Computed values

Within r²SCAN+rVV10, amorphous As21Ge15Te49Se15 (remark: a learned potential made the glass; this method failed its lab check; its conductivities tend to be low) is found to have a harmonic (Allen-Feldman) thermal conductivity at 600 K of 0.128 W m⁻¹ K⁻¹.
non-crystalline zirconium tantalum titanium oxide (Ta/(Zr+Ta+Ti) = 0.27, Ti/(Zr+Ta+Ti) = 0.19) was studied in r²SCAN+rVV10 (remark: a learned potential made the glass; this method failed its lab check; its conductivities tend to be low), where its harmonic (Allen-Feldman) thermal conductivity at 600 K equals 1.08 W m⁻¹ K⁻¹.
non-crystalline Si0.934B0.066:H (24 at.% H, density 1.995 g/cm³) was studied in r²SCAN+rVV10 (remark: a learned potential made the glass; the alloy has partly unmixed; this method failed its lab check; its conductivities tend to be low), where its harmonic (Allen-Feldman) thermal conductivity at 100 K equals 0.344 W m⁻¹ K⁻¹, its harmonic (Allen-Feldman) thermal conductivity at 150 K equals 0.441 W m⁻¹ K⁻¹, its harmonic (Allen-Feldman) thermal conductivity at 200 K equals 0.497 W m⁻¹ K⁻¹, its harmonic (Allen-Feldman) thermal conductivity at 250 K equals 0.530 W m⁻¹ K⁻¹, its harmonic (Allen-Feldman) thermal conductivity at 400 K equals 0.575 W m⁻¹ K⁻¹ and its harmonic (Allen-Feldman) thermal conductivity at 500 K equals 0.587 W m⁻¹ K⁻¹.
Within r²SCAN+rVV10, amorphous Zr39Te61 oxide (remark: a learned potential made the glass; this method failed its lab check; its conductivities tend to be low) is found to have a harmonic (Allen-Feldman) thermal conductivity at 100 K of 0.311 W m⁻¹ K⁻¹, a harmonic (Allen-Feldman) thermal conductivity at 150 K of 0.412 W m⁻¹ K⁻¹, a harmonic (Allen-Feldman) thermal conductivity at 200 K of 0.484 W m⁻¹ K⁻¹, a harmonic (Allen-Feldman) thermal conductivity at 250 K of 0.536 W m⁻¹ K⁻¹, a harmonic (Allen-Feldman) thermal conductivity at 400 K of 0.622 W m⁻¹ K⁻¹ and a harmonic (Allen-Feldman) thermal conductivity at 500 K of 0.650 W m⁻¹ K⁻¹.
non-crystalline Hf-Ge-O (cation ratio Hf:Ge = 93:7) was studied in r²SCAN+rVV10 (remark: a learned potential made the glass; this method failed its lab check; its conductivities tend to be low), where its harmonic (Allen-Feldman) thermal conductivity at 100 K equals 0.404 W m⁻¹ K⁻¹, its harmonic (Allen-Feldman) thermal conductivity at 150 K equals 0.554 W m⁻¹ K⁻¹, its harmonic (Allen-Feldman) thermal conductivity at 200 K equals 0.668 W m⁻¹ K⁻¹, its harmonic (Allen-Feldman) thermal conductivity at 250 K equals 0.752 W m⁻¹ K⁻¹, its harmonic (Allen-Feldman) thermal conductivity at 400 K equals 0.890 W m⁻¹ K⁻¹ and its harmonic (Allen-Feldman) thermal conductivity at 500 K equals 0.933 W m⁻¹ K⁻¹.
Within r²SCAN+rVV10, non-crystalline SiCaON (38.5 at.% Si, 3.3 at.% Ca, 14 at.% O and 44.2 at.% N) (remark: a learned potential made the glass; this method failed its lab check; its conductivities tend to be low) is found to have a harmonic (Allen-Feldman) thermal conductivity at 100 K of 0.451 W m⁻¹ K⁻¹, a harmonic (Allen-Feldman) thermal conductivity at 150 K of 0.725 W m⁻¹ K⁻¹, a harmonic (Allen-Feldman) thermal conductivity at 200 K of 0.937 W m⁻¹ K⁻¹, a harmonic (Allen-Feldman) thermal conductivity at 250 K of 1.10 W m⁻¹ K⁻¹, a harmonic (Allen-Feldman) thermal conductivity at 400 K of 1.38 W m⁻¹ K⁻¹ and a harmonic (Allen-Feldman) thermal conductivity at 500 K of 1.48 W m⁻¹ K⁻¹.
Within r²SCAN+rVV10, non-crystalline SiCN (atomic ratio Si:C:N = 40:51:9, density 2.881 g/cm³) (remark: a learned potential made the glass; this method failed its lab check; its conductivities tend to be low) is found to have a harmonic (Allen-Feldman) thermal conductivity at 100 K of 0.522 W m⁻¹ K⁻¹, a harmonic (Allen-Feldman) thermal conductivity at 150 K of 0.848 W m⁻¹ K⁻¹, a harmonic (Allen-Feldman) thermal conductivity at 200 K of 1.08 W m⁻¹ K⁻¹, a harmonic (Allen-Feldman) thermal conductivity at 250 K of 1.25 W m⁻¹ K⁻¹, a harmonic (Allen-Feldman) thermal conductivity at 400 K of 1.51 W m⁻¹ K⁻¹ and a harmonic (Allen-Feldman) thermal conductivity at 500 K of 1.58 W m⁻¹ K⁻¹.
non-crystalline tin silicon indium oxide (Si/(Sn+Si+In) = 0.25, In/(Sn+Si+In) = 0.1) was studied in r²SCAN+rVV10 (remark: a learned potential made the glass; this method failed its lab check; its conductivities tend to be low), where its harmonic (Allen-Feldman) thermal conductivity at 100 K equals 0.387 W m⁻¹ K⁻¹, its harmonic (Allen-Feldman) thermal conductivity at 150 K equals 0.511 W m⁻¹ K⁻¹, its harmonic (Allen-Feldman) thermal conductivity at 200 K equals 0.594 W m⁻¹ K⁻¹, its harmonic (Allen-Feldman) thermal conductivity at 250 K equals 0.651 W m⁻¹ K⁻¹, its harmonic (Allen-Feldman) thermal conductivity at 400 K equals 0.743 W m⁻¹ K⁻¹ and its harmonic (Allen-Feldman) thermal conductivity at 500 K equals 0.772 W m⁻¹ K⁻¹.